DFT results

Calculations on tetragonal Hf₃AgCu₂ in No. 123 with DFT-PBEsol yield a cell volume (6 atoms) of 103.2 Å³.

With r2SCAN+rVV10, we obtain for C20H22Mo2N2O8 in P-1 a cell volume of 515.7 Å³ and a number of atoms in the cell of 54.

With DFT-HSE06, we obtain for rhombohedral MgZrO₃ in No. 148 a cell volume (hexagonal axes, Z = 6) of 346.9 Å³.

Calculations on tetragonal AgCuInGaTe₄ in No. 82 with DFT-r2SCAN yield a cell volume of 488.0 Å³ and a number of formula units Z of 2.

Calculations on SrZrBr6 in C2/m with r2SCAN+rVV10 yield a cell volume of 541.0 Å³ and a number of formula units Z of 2.

Calculations on Na3Sr(BO3)2 in P-3m1 with DFT-r2SCAN yield a cell volume (12 atoms) of 165.6 Å³.

With r2SCAN+rVV10, we obtain for tetragonal ScCoGa₅ in No. 123 a cell volume of 109.0 Å³ and a number of formula units Z of 1.

With r2SCAN+D3(BJ), we obtain for cubic N₂H₈AtCl in No. 216 a cell volume (Z = 4) of 572.2 Å³.

With PET-MAD-S 1.6 (machine-learned potential), we obtain for orthorhombic MgHg₄SeTe₄ in No. 44 a cell volume of 675.2 Å³, a number of formula units Z of 2 and a volume per atom of 33.76 Å³.

Calculations on PbGe(BO3)2 in R-3 with DFT-r2SCAN yield a cell volume (hexagonal axes) of 330.9 Å³, a number of formula units Z of 3 and a volume per atom of 11.03 Å³.

With DFT-r2SCAN, we obtain for orthorhombic ZnAl₂O₄ in No. 63 a cell volume of 241.9 Å³ and a number of atoms in the cell of 28.

Calculations on monoclinic MgHg₃Se₄ in No. 12 with DFT-PBEsol yield a cell volume of 373.4 Å³, a number of formula units Z of 2 and a volume per atom of 23.34 Å³.

With MS-PBEl, we obtain for tetragonal Rb₂SO₂F₄ in No. 139 a cell volume (18 atoms) of 331.5 Å³.

With DFT-r2SCAN, we obtain for tetragonal Ba₂US₆ in No. 137 a cell volume of 475.7 Å³, a number of atoms in the cell of 18 and a volume per atom of 26.43 Å³.

With DFT-r2SCAN, we obtain for Co2TaGe in P63/mmc a cell volume (Z = 2) of 104.6 Å³ and a volume per atom of 13.08 Å³.

With r2SCAN+rVV10, we obtain for cubic PtZn₃Al in No. 198 a cell volume of 288.6 Å³, a number of formula units Z of 4 and a volume per atom of 14.43 Å³.

Calculations on cubic Li₂AgGe in No. 225 with DFT-PBEsol yield a cell volume of 236.1 Å³ and a number of atoms in the cell of 16.

With DFT-r2SCAN, we obtain for tetragonal TlS in No. 140 a cell volume of 427.7 Å³ and a number of formula units Z of 8.

Calculations on AlB4N5 in R3m with GFN1-xTB (tight binding) yield a cell volume (hexagonal axes) of 208.0 Å³ and a number of atoms in the cell of 30.

With DFT-r2SCAN, we obtain for Mg2PtAg3 in P2/m a cell volume (Z = 1) of 102.5 Å³.

With DFT-r2SCAN, we obtain for Hf3CSb in Cmcm a cell volume (20 atoms) of 359.6 Å³.

Calculations on Na3LiB4C4 in P-6m2 with LAK yield a cell volume of 109.6 Å³ and a number of formula units Z of 1.

With DFT-HSE06, we obtain for roquesite (CuInS₂) a cell volume (Z = 4) of 344.5 Å³.

Calculations on HfNi2Si2 in I4/mmm with r2SCAN-L yield a cell volume (10 atoms) of 134.1 Å³.

With r2SCAN+rVV10, we obtain for RbAgAl2S4 in I-4 a cell volume of 368.6 Å³, a number of atoms in the cell of 16 and a volume per atom of 23.04 Å³.

With PBE+U, we obtain for monoclinic NiFeVO₅ in No. 15 a cell volume (Z = 4) of 398.7 Å³.

With r2SCAN+rVV10, we obtain for monoclinic Co₂O₃ in No. 12 a cell volume (Z = 4) of 190.2 Å³.

With DFT-PBEsol, we obtain for trigonal Ca₂AsI in No. 156 a cell volume (4 atoms) of 133.3 Å³.

Calculations on trigonal Sr₃S₂Te in No. 164 with PBEsol+D3(BJ) yield a cell volume of 170.6 Å³ and a number of atoms in the cell of 6.

Calculations on tetragonal TaCoAl₅ in No. 123 with PET-OMat-S (machine-learned potential) yield a cell volume of 108.3 Å³ and a number of formula units Z of 1.

With DFT-r2SCAN, we obtain for rhombohedral PdAuGa₄ in No. 166 a cell volume (hexagonal axes, 18 atoms) of 326.2 Å³.

With DFT-HSE06, we obtain for orthorhombic MoSe₃ in No. 74 a cell volume (16 atoms) of 358.2 Å³ and a volume per atom of 22.39 Å³.